PuI4 [P-1] was studied in r2SCAN+rVV10, where its cohesive energy equals 2.97 eV/atom, its density equals 6.02 g/cm³ and its formation energy with spin-orbit coupling equals -1.070 eV/atom.